Calculated properties

Ga5AlP6 in Pmm2 by DFT-HSE06 → calculated lowest direct bandgap 2.289 eV
YbB4O7 in No. 31 by DFT-r2SCAN → main component V_zz of the EFG tensor at Yb 7.46 ×10²¹ V/m², (V_xx − V_yy)/V_zz at the Yb site 0.78
La2Rh3Cu in R-3m by DFT-r2SCAN → elastic stiffness C11 181 GPa, elastic stiffness C12 93.5 GPa, elastic stiffness C13 101 GPa, elastic stiffness C33 207 GPa, elastic stiffness C44 23.0 GPa, elastic stiffness C14 8.9 GPa
C13H21Cl2FN2Pd in P-1 by r2SCAN+rVV10 → density of states effective mass for electrons 7.5 mₑ, effective density of states in the conduction band at 300 K 5.2e+20 per cm³, spacing of the two lowest CBs 0.01 eV, effective mass of a hole (m*_h) 8.0 mₑ, m_dh* 7.3 mₑ, valence-band effective DOS at 300 K 4.9e+20 per cm³